crystal	symmetry	method	result
ZnV5	Cmmm, orthorhombic	r2SCAN	unit cell volume 159.7 Å³; number of atoms in the cell 12
HgTlAlSeTe3	P1	TM	unit cell volume (7 atoms) 222.1 Å³
La2NiCrO6	P21/c	r2SCAN+U	unit cell volume 236.0 Å³; number of formula units Z 2
Pd5Ge	R32, rhombohedral	SCAN+rVV10	unit cell volume (hexagonal axes) 261.8 Å³; number of atoms in the cell 18
ordered Cd0.5Zn0.5Se0.25S0.75	C2, monoclinic	Stillinger-Weber (force field)	unit cell volume 368.3 Å³; number of atoms in the cell 16
MnRb2Cl5	I4mm, tetragonal	r2SCAN+U+rVV10	unit cell volume 474.4 Å³; number of formula units Z 2; volume per atom 29.65 Å³
HfZrSn2As2	P4mm	r2SCAN	unit cell volume (6 atoms) 129.5 Å³; volume per atom 21.58 Å³
CrLaOSe2	C2/m, monoclinic	r2SCAN	unit cell volume (Z = 4) 383.4 Å³; volume per atom 19.17 Å³
SnHgZnGeP4	I-4, tetragonal	CAM-B3LYP+SOC	unit cell volume 361.3 Å³; number of formula units Z 2
SnVSr2S6	P-3m1, trigonal	PET-OMat-S (machine-learned potential)	unit cell volume 242.2 Å³; number of formula units Z 1
manganese disilicide	I4/mcm, tetragonal	r2SCAN	unit cell volume (Z = 4) 148.0 Å³
YO2	C2/m, monoclinic	PBEsol	unit cell volume (Z = 4) 150.7 Å³; volume per atom 12.56 Å³
Zn5S4Se	Imm2, orthorhombic	Stillinger-Weber (force field)	unit cell volume 410.3 Å³; number of formula units Z 2; volume per atom 20.52 Å³
CuVCl4	P2/m	r2SCAN+U+rVV10	unit cell volume (6 atoms) 126.1 Å³
VFe2Si	F-43m	SevenNet-0 (machine-learned potential)	unit cell volume 183.5 Å³; number of atoms in the cell 16; volume per atom 11.47 Å³
Cd2SeTe	R-3m, rhombohedral	SevenNet-0 (machine-learned potential)	unit cell volume (hexagonal axes) 316.2 Å³; number of formula units Z 3